First-principles data

CdSiP2 (P-4m2) was studied in r2SCAN, where its volume of the unit cell equals 84.96 Å³, its number of atoms in the cell equals 4 and its volume per atom equals 21.24 Å³.
Within PBEsol, HgZn2S3 (P3m1) is found to have a cell volume of 127.0 Å³, a number of formula units Z of 1 and a volume per atom of 21.17 Å³.
Ga4NP2As (R3m) was studied in GFN1-xTB (tight binding), where its unit cell volume (hexagonal axes, 24 atoms) equals 493.1 Å³.
BaSr2O3 (Cmcm) was studied in rigid-ion Morse (force field), where its unit cell volume (24 atoms) equals 441.0 Å³.
Within PBE, AlB2P2N (P3m1) is found to have a cell volume of 67.76 Å³ and a number of atoms in the cell of 6.
Within GFN1-xTB (tight binding), Ga7As6Sb (I-4m2) is found to have a unit cell volume (28 atoms) of 693.8 Å³.
Within r²SCAN+rVV10, La2SnO (P4/nmm) is found to have a unit cell volume of 210.6 Å³ and a number of atoms in the cell of 8.
Within r2SCAN, Cs3InV2O8 (P-3m1) is found to have a unit cell volume (Z = 1) of 256.5 Å³ and a volume per atom of 18.32 Å³.
Within revPBE, B20 CoSi (P213) is found to have a cell volume V (8 atoms) of 87.66 Å³.
Within PBEsol, HfSn3O8 (Cmmm) is found to have a unit cell volume of 294.5 Å³ and a number of formula units Z of 2.
Cu4Ru2NiAl9 (P4mm) was studied in PBEsol, where its cell volume (Z = 1) equals 211.2 Å³.
Within PBEsol, CaTiB4 (P6/mmm) is found to have a volume of the conventional unit cell (Z = 1) of 59.90 Å³.
In2GaAlS6 (P-6m2) was studied in PBE, where its unit-cell volume (10 atoms) equals 214.4 Å³.
Within optB88-vdW, RuGa (Immm) is found to have a cell volume of 118.4 Å³, a number of formula units Z of 4 and a volume per atom of 14.80 Å³.
Ga3AlSbPAs2 (Pm) was studied in PBEsol, where its unit cell volume equals 187.3 Å³ and its number of formula units Z equals 1.
CoPt2Ni2Si4 (P3m1) was studied in PBE, where its unit cell volume (9 atoms) equals 129.4 Å³.